Calculated properties

* MgHg2S3 in Cm, Imm2 order: HSE06 hybrid DFT calculated energy gap 1.55 eV
* Ir2Pt in P-3m1: r2SCAN meta-GGA absorptive part of the interband relative permittivity at 3 eV 16, absorptive part of the interband relative permittivity at 5 eV 5.5
* (001)-oriented LaCu2Sn2 surface in #129: r2SCAN meta-GGA (remark: on the La side of (001)) energy barrier for dissociating gaseous CO2 on the surface (r²SCAN) 0.00 eV
* La6RhGe2 in #189: r2SCAN meta-GGA Rh-site V_zz 6.00 ×10²¹ V/m², electric field gradient asymmetry η at the rhodium nucleus 0.00, Ge-site V_zz -0.58 ×10²¹ V/m², electric field gradient asymmetry η at the germanium nucleus 0.00, absolute value of eQV_zz/h at the germanium nucleus 2.74 MHz, frequency of the uppermost Ge NQR line 0.457 MHz
* FeRu5Si4 in #123: DFT (PBEsol) (remark: not the ground state) lowest optical phonon frequency at Γ (imaginary shown as negative) 49.64 cm⁻¹
* ordered ZnTe0.8Se0.2 in #156, conduction-band electrons: HSE06 + SOC 300 K Seebeck coefficient when doped to 1e+18 carriers per cubic centimeter -292 uV/K, 300 K Seebeck coefficient when doped to 1e+19 carriers per cubic centimeter -114 uV/K, 300 K Seebeck coefficient when doped to 1e+20 carriers per cubic centimeter -16 uV/K
* Tl3Ce2MnS6 in #12: HSE06 hybrid DFT calculated energy gap 0.19 eV
* C12H8F3N3O in #2: HSE06 hybrid DFT calculated direct band gap 3.39 eV, calculated E_g (with SOC) 3.35 eV